Calculated properties

ordered AlP$_{0.5}$As$_{0.5}$ (P-6m2, #187), (11-20)-oriented surface, 5.5 Å film; MVS; surface IP 6.01 eV
MgCd2ZnSe4 (I-4), (001) surface, ending in Mg (out of MgCd) over 2 Se, from the bulk band edges; HSE06; surface IP 7.58 eV
SnPtS2Se2 (Cm), sheet, 2 layers; r²SCAN+D3(BJ)-ATM+SOC (remark: doubtful); surface IP 5.35 eV
CuMg$_{2}$AlSe$_{4}$ (I-42m, #121), (1 1 0)-oriented surface, CuAlSe$_{2}$ termination above Mg$_{2}$Se$_{2}$, from the bulk band edges; r²SCAN; surface IP 5.65 eV
Pb3Sn2Se5 (Immm), (001) surface, 10.7 Å film; r²SCAN; surface IP 4.88 eV
ilmenite-type zinc tin trioxide (R-3, #148), (11-20)-oriented surface, 8.0 Å film; HSE06; surface IP 8.06 eV
LiCa$_{2}$C$_{3}$H (P4/mbm, #127), (1 1 0)-oriented surface, a half-occupied layer of Li$_{2}$H$_{2}$ termination above Ca, from the bulk band edges; r²SCAN; surface IP 1.87 eV
RbMnCl$_{3}$·2H$_{2}$O (P-1, #2), (0 1 1)-oriented surface, Rb termination above Cl, from the bulk band edges; r²SCAN+U; surface IP 6.19 eV
ordered ZnSnAs$_{0.5}$P$_{1.5}$ (C2, #5), (1 0 0)-oriented surface, a half-occupied layer of AsP termination above ZnSn, from the bulk band edges; r²SCAN; surface IP 5.25 eV
cubic double perovskite barium zinc tungstate, (1 0 0)-oriented surface, ZnWO$_{4}$ termination above O, from the bulk band edges; r²SCAN; surface IP 7.02 eV
SrCd2As2 (P-3m1), (10-12) surface, ending in As over Cd, from the bulk band edges; HSE06; surface IP 4.50 eV
CsBiO$_{2}$ (Pbcm, #57), (1 0 0)-oriented surface; r²SCAN+rVV10; surface IP 4.56 eV
trirubidium arsenate (Pnma, #62), (0 1 0)-oriented surface, Rb termination above O, from the bulk band edges; r²SCAN; surface IP 4.26 eV
beta-Sr2SiO4 (P21/c), (001) surface; r²SCAN; surface IP 4.46 eV
CsRb2LaF6 (C2/m), (010) surface, 7.0 Å film; vdW-DF3-opt1; surface IP 6.67 eV
RbGd$_{2}$CuSe$_{4}$ (Cmcm, #63), (0 1 1)-oriented surface, Cu termination above Se and Se, from the bulk band edges; r²SCAN+rVV10; surface IP 5.05 eV
PbBO$_{3}$ (R-3, #148), (0001)-oriented surface; r²SCAN; surface IP 5.40 eV
ZnInF$_{3}$ (Cmcm, #63), (0 4 1)-oriented surface, F termination above In, Zn, F and F, from the bulk band edges; r²SCAN+rVV10; surface IP 5.16 eV
CdIn$_{4}$Sb$_{4}$S (R3m, #160), (11-20)-oriented surface; r²SCAN+rVV10; surface IP 4.91 eV
TaRuAs (F-43m, #216), (1 0 0)-oriented surface, a half-occupied layer of Ru termination above TaAs, from the bulk band edges; r²SCAN; surface IP 4.33 eV
BaGe2 (Pnma), (100) surface, ending in Ba over Ge, from the bulk band edges; r²SCAN; surface IP 2.79 eV
K2PdBr4 (P4/mmm), (100) surface, ending in half a plane of K over 2 Br, from the bulk band edges; HSE06; surface IP 5.52 eV
trigonal caesium nitrate, (11-20)-oriented surface, O termination above a half-occupied layer of O, Cs$_{2}$N$_{2}$O$_{2}$ (out of Cs$_{3}$N$_{3}$O$_{2}$), 2 O (out of 3 O) and O, from the bulk band edges; r²SCAN; surface IP 6.15 eV
Ba$_{2}$GeTe$_{2}$Se$_{2}$ (P2$_{1}$/m, #11), (1 0 -1)-oriented surface; r²SCAN+rVV10; surface IP 4.33 eV